DFT results

r2SCAN+rVV10 run on SbPTe3 (R3m) finished: magnetic moment = 0.00 μB per formula unit
r2SCAN+rVV10 run on Zn2I3Cl (C2, #5) finished: total magnetic moment = 0.00 μB/formula unit